| compound | symmetry | system | measured | method | remark | result |
|---|---|---|---|---|---|---|
| Mo4AgB4Sb | P2221 | - | - | DFT-r2SCAN | - | density 8.44 g/cm3; energy relative to competing phases 67 meV atom⁻¹; E_coh 5.62 eV atom⁻¹; N(E_F) 0.34 per eV per atom |
| hexagonal GeSb2Te4 | - | - | density 6.467 g/cm³ (stable, layered, calculated from lattice parameters) | r²SCAN+rVV10 | - | density 6.31 g/cm3; energy relative to competing phases 8 meV atom⁻¹; E_coh 2.89 eV atom⁻¹ |
| hafnium tantalum zirconium lanthanum oxide glass (Hf0.45Ta0.26Zr0.16La0.13O2.065) | - | - | - | r²SCAN+rVV10 | a learned potential made the glass | density 8.056 g/cm3; Young modulus 123.715 GPa; cation coordination number (mean) 6.379; average bond length 2.144 Å; per-atom formation energy -3.542 eV atom⁻¹ |
| La3NTe3 | C2/m | - | - | r²SCAN+rVV10 | elastically unstable | density 6.13 g/cm3 |
| N1 Ta2 | P-31m | - | N1 Ta2 (P63/mmc): cohesive energy 7.98 eV per atom (atomization enthalpy at 298 K, thermochemical cycle); N1 Ta2 (hexagonal): density 15.78 g/cm³ | DFT-r2SCAN | - | density 15.67 g/cm3; energy relative to competing phases -108 meV atom⁻¹; E_coh 7.94 eV atom⁻¹; N(E_F) 0.29 per eV per atom |
| Sr6SnO8 | Fm-3m | - | - | DFT-r2SCAN | - | density 4.928 g/cm3; ⟨d_NN⟩ 2.347 Å; lattice constant a 10.13 Å; avg. NN distance at the Sn site (6 neighbors) 2.133 Å |
| Mg4CuIn | C2/c | - | - | DFT-r2SCAN | - | density 3.68 g/cm3; energy relative to competing phases 26 meV atom⁻¹; E_coh 2.28 eV atom⁻¹; N(E_F) 0.33 per eV per atom |
| amorphous As34Ge29S37 | - | - | - | r²SCAN+rVV10 | a learned potential made the glass | density 3.822 g/cm3; Young modulus 28.875 GPa; mean coordination number 2.903; average bond length 2.368 Å; per-atom formation energy -0.093 eV atom⁻¹ |
| Ruddlesden-Popper Ba2ZrO4 | - | - | - | r²SCAN+rVV10 | - | density 6.08 g/cm3; energy relative to competing phases -8 meV atom⁻¹; E_coh 6.57 eV atom⁻¹ |
| K1 La1 Na1 O5 Ta1 | P4/nmm | - | - | DFT-r2SCAN | - | density 5.51 g/cm3; energy relative to competing phases -22 meV atom⁻¹; E_coh 6.11 eV atom⁻¹ |
| Ba1 F1 Gd6 O13 Sc7 | R3 | - | - | DFT-r2SCAN | - | density 5.32 g/cm3; energy relative to competing phases 169 meV atom⁻¹; E_coh 6.30 eV atom⁻¹ |
| Ag1 Cu2 | C2/m | - | - | DFT-r2SCAN | - | density 9.667 g/cm3; ⟨d_NN⟩ 2.540 Å; lattice constant a 9.376 Å; b-axis lattice constant 2.773 Å; lattice constant c 6.637 Å; angle β between the conventional lattice vectors a and c 110.7 ° |
| BiV2O6 | P-1 | - | - | r²SCAN+U | - | density 6.02 g/cm3 |
| Te-S-Sb glass (38 at.% S and 13 at.% Sb, balance Te) | - | - | - | r²SCAN+rVV10 | - | density 4.759 g/cm3; Young modulus 19.594 GPa; mean coordination number 2.287; average bond length 2.598 Å |
| Co-Fe-B-Zr glass (26 at.% Fe, 15 at.% B and 9 at.% Zr, balance Co) | - | - | - | DFT-r2SCAN | a learned potential made the glass | density 7.877 g/cm3; mean coordination number 12.2; average bond length 2.527 Å; per-atom formation energy -0.0348 eV atom⁻¹ |
| Ge12Si52C | Cmm2 | no spin | - | DFT-r2SCAN | - | density 2.93 g/cm3; E_coh 4.51 eV atom⁻¹ |
| La3Zn4Ga2 | C2/m | - | - | DFT-r2SCAN | - | density 6.48 g/cm3 |
| LaMo2Ge2C | P4/mmm | - | - | DFT-r2SCAN | - | density 7.946 g/cm3; ⟨d_NN⟩ 2.370 Å; lattice constant a 4.257 Å; lattice constant c 5.629 Å; avg. NN distance at the Ge site (5 neighbors) 2.613 Å |
| Ca1 Cd3 F8 | Pm-3m | - | - | DFT-r2SCAN | - | density 5.531 g/cm3; ⟨d_NN⟩ 2.345 Å; lattice constant a 5.417 Å; average nearest-neighbor distance around Ca (CN = 8) 2.349 Å; average nearest-neighbor distance around Cd (CN = 8) 2.344 Å |
| In1 Sb1 Te1 Zn1 | Pca21 | - | - | DFT-r2SCAN | - | density 5.60 g/cm3; energy relative to competing phases 33 meV atom⁻¹; E_coh 2.55 eV atom⁻¹ |
| Ge2 In1 | P-3m1 | - | - | DFT-r2SCAN | - | density 5.83 g/cm3; E_coh 3.38 eV atom⁻¹; N(E_F) 0.15 per eV per atom |
| LiBe2AlS4 | P21/c | - | - | DFT-r2SCAN | - | density 2.20 g/cm3; energy relative to competing phases 58 meV atom⁻¹; E_coh 4.36 eV atom⁻¹ |
| Rb3SmSb2 | Ibam | - | - | r²SCAN+rVV10 | - | density 3.86 g/cm3; energy relative to competing phases 38 meV atom⁻¹ |
| Sc3SbTe3 | Pm-3m | - | - | r²SCAN+rVV10 | - | density 5.41 g/cm3; energy relative to competing phases 107 meV atom⁻¹; E_coh 4.52 eV atom⁻¹; N(E_F) 0.21 per eV per atom |
| Ga3 Ru5 | Cmmm | - | - | DFT-r2SCAN | - | density 10.79 g/cm3; ⟨d_NN⟩ 2.597 Å; lattice constant a 6.021 Å; b-axis lattice constant 8.544 Å; lattice constant c 4.274 Å; first-shell ⟨d⟩ at the Ru site 2.738 Å |
| amorphous Si91Mg9 oxide | - | - | - | r²SCAN+rVV10 | a learned potential made the glass | density 2.318 g/cm3; Young modulus 73.527 GPa; cation coordination number (mean) 4.025; average bond length 1.656 Å; per-atom formation energy -2.969 eV atom⁻¹ |
| Hf-Ti-O glass (cation ratio Hf:Ti = 52:48) | - | - | - | r²SCAN+rVV10 | a learned potential made the glass | density 7.001 g/cm3; Young modulus 120.088 GPa; cation coordination number (mean) 6.085; average bond length 2.033 Å; per-atom formation energy -3.515 eV atom⁻¹ |
| α-Bi2Ti4O11 | - | - | density 6.1 g/cm³ (single crystal, pycnometric) | r²SCAN+U+rVV10 | - | density 6.29 g/cm3 |
| Fe1 Mn1 O5 P1 | C2/c | - | - | r²SCAN+U | - | density 4.01 g/cm3; energy relative to competing phases 34 meV atom⁻¹ |
| Bi1 Cl4 Li1 | P21/c | - | - | DFT-r2SCAN | - | density 3.69 g/cm3; E_coh 2.96 eV atom⁻¹ |
| Ga1 S6 Y3 | Cmc21 | - | - | r²SCAN+rVV10 | - | density 3.88 g/cm3; energy relative to competing phases -10 meV atom⁻¹; E_coh 5.49 eV atom⁻¹ |
| Ca1 Hf1 O3 | R3c | - | - | DFT-HSE06 | - | density 6.790 g/cm3; ⟨d_NN⟩ 2.102 Å; lattice constant a 5.627 Å; avg. NN distance at the Hf site (6 neighbors) 2.090 Å |